Task: estimate the rev-vdW-DF2 result for ZrC (space group R3m).
Answer: volume of the conventional unit cell (hexagonal axes) 160.1 Å³ and number of atoms in the cell 12

Task: estimate the DFT-r2SCAN result for Y4Ga3Sn (space group Pmm2).
Answer: unit-cell volume (8 atoms) 198.5 Å³ and volume per atom 24.81 Å³

Task: estimate the PBE0 result for MgZnSn2P3Sb (space group P1).
Answer: cell volume V 206.4 Å³, number of formula units Z 1 and volume per atom 25.80 Å³

Task: estimate the SevenNet-l3i5 (machine-learned potential) result for CaSc2Te3 (space group P-3m1).
Answer: unit cell volume (Z = 1) 166.4 Å³

Q: What does DFT-r2SCAN give for La12Cu5Bi (space group Immm)?
A: The unit-cell volume (36 atoms) is 1086 Å³.

Task: estimate the DFT-r2SCAN result for NpAm4O10 (space group I4/mmm).
Answer: volume of the unit cell 390.6 Å³ and number of formula units Z 2

Q: What does DFT-r2SCAN give for TaRuBe (space group P-62m)?
A: The unit cell volume is 116.1 Å³, the number of formula units Z is 3 and the volume per atom is 12.90 Å³.

Task: estimate the r2SCAN+rVV10 result for NiCoTe3 (space group Imma).
Answer: cell volume 1753 Å³ and number of atoms in the cell 80

Task: estimate the r2SCAN+rVV10 result for CuGa5Se8 (space group P-42m).
Answer: volume of the unit cell (14 atoms) 327.9 Å³

Task: estimate the DFT (LDA) result for NaLiGa2Te4 (space group I-4).
Answer: unit cell volume (16 atoms) 488.9 Å³ and volume per atom 30.56 Å³

Q: What does r2SCAN+rVV10 give for Sn4SSe3 (space group P-1) (remark: doubtful: the k-mesh, or the interpolation on it, may be too coarse)?
A: The unit cell volume is 420.3 Å³, the number of formula units Z is 2 and the volume per atom is 26.27 Å³.

Task: estimate the GAM result for plutonium monosilicide (space group Pm-3m).
Answer: unit cell volume 39.20 Å³, number of atoms in the cell 2 and volume per atom 19.60 Å³

Q: What does DFT-PBEsol give for ZrTaAs2 (space group P-6m2)?
A: The unit cell volume (Z = 2) is 149.5 Å³.

Q: What does DFT-PBEsol give for SrPdAg4 (space group P-6m2)?
A: The conventional cell volume is 120.9 Å³ and the number of formula units Z is 1.

Task: estimate the M06-SX result for zinc-blende GaSb (space group F-43m).
Answer: conventional cell volume (8 atoms) 228.4 Å³

Task: estimate the r2SCAN+rVV10 result for silicon diphosphide (space group Pnma).
Answer: cell volume V (Z = 4) 196.4 Å³

Q: What does DFT-PBEsol give for NbNiAl2 (space group I4/mmm)?
A: The volume of the unit cell (8 atoms) is 113.7 Å³.

Task: estimate the PET-OMat-S (machine-learned potential) result for SrHCl (space group P4/nmm).
Answer: unit cell volume 120.0 Å³, number of formula units Z 2 and volume per atom 19.99 Å³

Q: What does PET-OMat (a learned potential that was trained on PBE), at its own relaxed structure and not DFT's give for NaH (space group Fm-3m)?
A: The unit-cell volume is 113.0 Å³ and the number of atoms in the cell is 8.

Q: What does PET-MAD-S 1.6 (machine-learned potential) give for Ta2Br (space group C2/m)?
A: The cell volume V (6 atoms) is 112.4 Å³.

Task: estimate the GAM result for indium monoselenide (space group I4/mmm).
Answer: cell volume (Z = 4) 287.4 Å³

Task: estimate the DFT-HSE06 result for Be9Al22Si9As40 (space group P2).
Answer: cell volume V 1689 Å³ and number of atoms in the cell 80

Task: estimate the PET-OMat-S (machine-learned potential) result for Cr3Si (space group Pm-3n).
Answer: unit cell volume (Z = 2) 91.96 Å³

Task: estimate the PET-MAD-S 1.6 (machine-learned potential) result for Ga3Al3B2As8 (space group R3m).
Answer: unit-cell volume (hexagonal axes, 48 atoms) 985.0 Å³